Simulation summary

B8 Mn1 V5 (C2, no. 5) by HSE06 (remark: another spin order may be lower) => magnetic moment 2.97 μB/formula unit